Simulation summary

Crystal & Space group & Method & Result \\
\hline
LaRhSb (lanthanum rhodium antimonide) & No. 194 & r2SCAN+rVV10 & volume of the conventional unit cell (Z = 2) 148.7 Å³; volume per atom 24.79 Å³ \\
KLi$_2$SnF$_8$ (potassium lithium tin fluoride) & No. 2 & r²SCAN & cell volume 165.8 Å³; number of formula units Z 1 \\